Computed values

BaAg2P2 in I4/mmm / MACE-MPA-0 (machine-learned potential) / unit cell volume (10 atoms) 212.3 Å³
tetragonal Zn4TeSe2S in I-42m / HSE06+D3 / volume of the conventional unit cell 361.8 Å³ / number of atoms in the cell 16
tetragonal Ba2Sc8Ni7Sb8S2 in P-4m2 / r2SCAN / cell volume V 571.6 Å³ / number of atoms in the cell 27
rock-salt ZnTe in Fm-3m / N12-SX / unit cell volume (Z = 4) 183.0 Å³
trigonal Cd5HgS5Se in P3m1 / r2SCAN / unit cell volume (Z = 1) 312.7 Å³
rhombohedral Bi in R-3m / PET-MAD-S 1.6 (machine-learned potential) / cell volume V (hexagonal axes) 220.8 Å³ / number of atoms in the cell 6
CsSnI3 in P4/mbm / r2SCAN+rVV10 / cell volume V 459.0 Å³ / number of formula units Z 2 / volume per atom 45.90 Å³
tetragonal CoAgRu in I4mm / PBEsol / cell volume V (Z = 2) 80.26 Å³
alpha-Ca / PBEsol / unit cell volume 162.3 Å³ / number of atoms in the cell 4 / volume per atom 40.58 Å³
MgHfZn2 in Fm-3m / MACE-MPA-0 (machine-learned potential) / unit cell volume 274.4 Å³ / number of atoms in the cell 16
hexagonal diamond Si in P63/mmc / PBEsol / unit-cell volume (4 atoms) 80.20 Å³ / volume per atom 20.05 Å³
trigonal LiBe(CO3)F in P31c / HSE06 / unit cell volume (Z = 2) 167.2 Å³ / volume per atom 11.94 Å³
PtSSe in P3m1 / rVV10 / cell volume V 244.3 Å³ / number of atoms in the cell 12
LaAg in Pm-3m / r2SCAN+rVV10 / conventional cell volume 54.62 Å³ / number of atoms in the cell 2 / volume per atom 27.31 Å³
InBiFe2O6 in R3 / RPBE / volume of the unit cell (hexagonal axes) 378.7 Å³ / number of formula units Z 3 / volume per atom 12.62 Å³
CuPt-ordered In0.5Ga0.5As / PBE / unit cell volume (hexagonal axes, 12 atoms) 319.9 Å³ / volume per atom 26.66 Å³
triclinic Nb2TeBr3 in P-1 / r2SCAN+D4 / cell volume V 620.9 Å³ / number of formula units Z 4
MnIr5Al4 in P4/mmm / r2SCAN / cell volume V (Z = 1) 135.6 Å³ / volume per atom 13.56 Å³
orthorhombic CaRhZn in Imma / PBEsol / cell volume V (12 atoms) 210.3 Å³ / volume per atom 17.52 Å³
monoclinic LaSbO3 in P21/m / r2SCAN+rVV10 / unit cell volume 155.9 Å³ / number of atoms in the cell 10
monoclinic Ba4RhAsBrCl in P2/m / r2SCAN / cell volume V 287.8 Å³ / number of atoms in the cell 8
tetragonal Y2RhPt5 in I4122 / PBE / unit cell volume 555.2 Å³ / number of atoms in the cell 32
Cs2AgAuTe2 in P-6m2 / HSE06 / unit cell volume (6 atoms) 225.9 Å³
monoclinic ordered MoSe0.75S1.25 in Cm / PET-OMat-S+D3(BJ) (machine-learned potential) / volume of the conventional unit cell 439.1 Å³ / number of atoms in the cell 24
tetragonal KCrF2Cl2 in P4/mmm / MACE-MPA-0 (machine-learned potential) (remark: not the ground state) / unit cell volume 129.5 Å³ / number of formula units Z 1
alpha-Ti in P63/mmc / AM05 / volume of the conventional unit cell 33.48 Å³ / number of atoms in the cell 2
NbW2Pt2Al4 in C222 / PET-OMAD-S (machine-learned potential) / conventional cell volume 275.6 Å³ / number of atoms in the cell 18
tetragonal Ba2Sr4Sb3F2 in I4/mmm / r2SCAN+rVV10 / unit cell volume (22 atoms) 697.8 Å³ / volume per atom 31.72 Å³
cubic SmIr3B in Pm-3m / r2SCAN / unit cell volume (Z = 1) 76.11 Å³ / volume per atom 15.22 Å³
triclinic C12H12BN8O4PbRe in P-1 / r2SCAN+rVV10 / unit cell volume 849.4 Å³ / number of atoms in the cell 78
tetragonal Ga2Sn2Bi in P4/mbm / PET-OMAD-S (machine-learned potential) / cell volume (10 atoms) 244.4 Å³
trigonal Cd2ZnS2Se in P3m1 / PBE+D3(BJ) / unit cell volume (6 atoms) 146.9 Å³